A (100) slab of tetraberyllium boride (P4/nmm) (5.0 Å film) was studied in HISS (remark: doubtful: it includes the strain energy of another functional's geometry), where its surface energy equals 2.30 J/m2.
Within PET-OMat-S (machine-learned potential), MgAgAs-type ErPdSb is found to have a volume of 23.5 Å³/atom.
Within r2SCAN+SOC, Cu2Al2Te3S (C2) is found to have a undoped conductivity over relaxation time (best conducting, 900 K) of 0.00087 ×10¹⁸ per Ω m s, a undoped conductivity over relaxation time (second, 900 K) of 0.00079 ×10¹⁸ per Ω m s and a undoped conductivity over relaxation time (third, 900 K) of 0.00066 ×10¹⁸ per Ω m s.
Within DFT (r2SCAN), a (11-20) slab of Zn3Al2Te6 (R3) is found to have a surface energy of 0.37 J/m2.
Within DFT (r2SCAN), Ni5Ir2Zn (Fmm2) is found to have a states at the Fermi level per eV per atom of its element (Ni 3d) of 1.22, a states at the Fermi level per eV per atom of its element (Ir 5d) of 1.13 and a states at the Fermi level per eV per atom of its element (Zn 3d) of 0.011.
Within RPBE, B2 LiMg (Pm-3m) (remark: −0.38 eV on another face) is found to have an adsorption energy of CO by RPBE of -0.69 eV.
Holes in Y2SiO5 (P21/c) was studied in r2SCAN+SOC, where its Seebeck coefficient at 300 K (doping 1e+18 per cm³) equals 708 μV/K, its Seebeck coefficient at 300 K (doping 1e+19 per cm³) equals 510 μV/K, its Seebeck coefficient at 300 K (doping 1e+20 per cm³) equals 311 μV/K and its Seebeck coefficient at 300 K (doping 1e+21 per cm³) equals 113 μV/K.
P2Te2O9 (Cc) was studied in DFT (r2SCAN) (remark: signs depend on the cell's orientation), where its electrons' part of the Pockels coefficient (r33) equals 0.77 pm/V, its electrons' part of the Pockels coefficient (r51) equals 0.02 pm/V, its electrons' part of the Pockels coefficient (r62) equals -0.29 pm/V, its electrons' part of the Pockels coefficient (r31) equals 0.02 pm/V, its electrons' part of the Pockels coefficient (r21) equals -0.31 pm/V and its electrons' part of the Pockels coefficient (r23) equals 0.23 pm/V.
Ca2RhSnO6 (P21/c) was studied in DFT (r2SCAN), where its net magnetic moment equals 0.00 μB/atom.
Within DFT (r2SCAN), Y3RhPt2GaSn2 (Amm2) is found to have a reflectance (450 nm) of 47 %, a reflectance (550 nm) of 50 %, a reflectance (633 nm) of 46 % and a reflectance (650 nm) of 46 %.
La2ScGaO6 (C2/m) (on the lattice of La2ScAlO6) was studied in r2SCAN+rVV10, where its mean electron effective mass equals 0.92 m_e.
Sr2ScRh4Sb3 (P-4m2) was studied in DFT (r2SCAN), where its interband ε2 (3 eV) equals 13 and its interband ε2 (5 eV) equals 6.1.
Within hybrid DFT (HSE06), a (010) slab of LiSr3IrO6 (C2/c) (2 Sr termination above 2 O, from the bulk band edges) is found to have a surface electron affinity of 1.67 eV.
Within DFT (r2SCAN), InPdAu6 (I4/mmm) is found to have a density of states within about 0.2 eV of the Fermi level of 0.295 states/eV per atom.
Li2CdSiS4 (Pmn21) (at 300 K) was studied in DFT (r2SCAN), where its lattice thermal conductivity (a) equals 6.1 W/(m K), its lattice thermal conductivity (b) equals 3.8 W/(m K) and its lattice thermal conductivity (c) equals 5.5 W/(m K).
Within DFT (r2SCAN), MnCr2GeS6 (R3) is found to have a hole mass (in the ab plane) of 2.2 m_e and a hole mass (along c) of 0.83 m_e.
Rh4Zn2GaSn (P4/mmm) was studied in DFT (r2SCAN), where its volume equals 14.1 Å³/atom.
Sn4Cd4SeSTe6 (P-1) was studied in DFT (PBEsol), where its density of states within about 0.4 eV of the Fermi level equals 0.201 states/eV per atom.
The neutral point defect V_Al (site 1 of 2) in Co4GaAl3 (Pmmm) (32-atom cell, from the pure elements) was studied in SevenNet-l3i5 (machine-learned potential), where its formation energy equals 3.30 eV.
MgHgMn2Te4 (R3m) was studied in PBEsol+DMFT (remark: not the ground state), where its largest lasting moment of a d shell in the paramagnet equals 4.833 μB and its largest instantaneous moment of a d shell equals 4.851 μB.
Zr4N5 (C2/m) was studied in DFT (r2SCAN), where its electrons per atom (filled shells, Zr 4d) equals 2.1, its band centre from the Fermi level (filled shells, Zr 4d) equals -4.75 eV, its electrons per atom (filled shells, N 2p) equals 4.2 and its band centre from the Fermi level (filled shells, N 2p) equals -4.44 eV.
Within r2SCAN+D3(BJ), oxygen difluoride (Pnma) (at 2 GPa) (remark: doubtful) is found to have a hole mass (harmonic mean over directions) of 4.053 m_e.
BaSb (P-6m2) was studied in SCAN, where its calculated band gap equals 0.28 eV.
Within r2SCAN shifted to the HSE06 gap, Ca3YbN2I2 (P3m1) is found to have a calculated onset above band gap of 0.04 eV, an onset of direct absorption at 10 per μm of 1.85 eV, a direct absorption at 589 nm of 12 per μm and an efficiency of an ideal solar cell 0.5 μm thick by direct absorption of 26.3 %.